Simulation summary

[PBEsol] Cu3Mn3BiSb2 in P3m1: unit cell volume = 165.2 Å³, number of formula units Z = 1
[r²SCAN] CoSbSe in Pca21, orthorhombic: unit cell volume (12 atoms) = 216.8 Å³
[r²SCAN] CsBaSb in P4/nmm: unit cell volume (Z = 2) = 320.2 Å³
[PBE+U] CdMnS2 in Cm, monoclinic: unit cell volume = 196.9 Å³, number of atoms in the cell = 8
[r²SCAN] Ba2TiOF6 in Cc, monoclinic: unit cell volume (Z = 4) = 614.8 Å³
[r²SCAN] Ca3Co2O6 in R-3c, rhombohedral: unit cell volume (hexagonal axes) = 738.3 Å³, number of atoms in the cell = 66
[PBE] MgFeB4 in P6/mmm, hexagonal: unit cell volume = 51.51 Å³, number of formula units Z = 1, volume per atom = 8.585 Å³
[r²SCAN] LiB in Fd-3m, cubic: unit cell volume = 112.3 Å³, number of formula units Z = 8, volume per atom = 7.020 Å³
[r²SCAN] Ta3Nb3Ga2N2 in Cm: unit cell volume = 287.8 Å³, number of formula units Z = 2
[r2SCAN+rVV10] ZnHfS3 in Cmc21: unit cell volume = 428.4 Å³, number of formula units Z = 4
[r2SCAN+D3] alpha-NaVO3: unit cell volume = 538.4 Å³, number of formula units Z = 8, volume per atom = 13.46 Å³
[r2SCAN+rVV10] monoclinic SrAl2O4: unit cell volume = 378.8 Å³, number of formula units Z = 4